[r2SCAN+rVV10] CsTlBr4 (P212121): Vzz(Cs) = 1.69 ×10²¹ V/m², η of the EFG at Cs = 0.79, Cs NQCC (absolute value) = 0.140 MHz, maximum cesium nuclear quadrupole resonance (NQR) frequency = 0.028 MHz, Vzz(Tl) = -7.72 ×10²¹ V/m², η of the EFG at Tl = 0.13
[r2SCAN] Ti3Nb3Si2 (Pmm2), (1,1) superlattice: formation enthalpy = -0.36 eV/atom
[GLLB-SC] TiSn3S6Se2 (C2), +1.6% biaxial strain in the (100) plane: theoretical bandgap = 0.93 eV
[r2SCAN+rVV10] C32H16F12N6O4S8Zn (P-1): dNN(Zn–O) = 2.07 Å
[AM05] Rh2CoPb (I4/mmm): electronic density of states near the Fermi level (within about 0.2 eV) = 1.124 states/eV per atom, ⟨vF⟩ = 2.459 10⁵ m/s, electron spin polarization in an energy window around EF = -56.60 %, largest local magnetic moment (spin contribution) = 1.730 μB
[r2SCAN] Zn2SiS4 (I-42m), for T = 300 K: cubic anharmonic force as a percentage of the harmonic force at classical thermal displacements = 17, four-phonon percentage of the total scattering rate of heat-carrying phonons = 11, percentage of κ_lat carried by phonon coherences = 1
[Tersoff (force field)] β-beryllium monoxide, uniaxial [110] strain of +2%, laterally clamped (remark: doubtful: the cell isn't fully relaxed): lowest optical phonon frequency at Γ (imaginary shown as negative) = 216.7 1/cm
[r2SCAN] Y2Si4CN6 (P21/c), (001) slab, terminated by a half-occupied layer of N, with N beneath: theoretical surface gap = 2.39 eV
[r2SCAN] Ni3Ag (Pm-3m): lowest optical phonon frequency at Γ (imaginary shown as negative) = 135.7 1/cm
[HSE06] Ba4Cu2Sc2O9 (Fmmm): theoretical bandgap = 2.35 eV
[r2SCAN] CaScMg6 (P-6m2), (10-10) surface, ending in Sc over Mg: WF = 3.54 eV
[r2SCAN+rVV10] NaSrBr2Cl (Cmcm): mean Na Bader volume = 9.2 Å³, mean Sr Bader volume = 18.9 Å³, mean Br Bader volume = 38.2 Å³, mean Cl Bader volume = 33.6 Å³